First-principles data

Compound & Symmetry & Method & Δ$_{SC}$ (no 4f moments) [meV] & London penetration length excluding 4f moments [nm] & Superconducting coherence length without 4f magnetic moments [nm] & Renormalized Sommerfeld coefficient γ$_{0}$(1 + λ$_{ep}$) [mJ/(K² mol of formula units)] & D(E$_{F}$) including both spins [per eV per atom] & Intraband plasma frequency Ω$_{p}$ [eV] \\
\hline
PrPdCd & P-62m & r²SCAN & 0.12 & 71 & 460 & 7.4 & 0.69 & 3.4 \\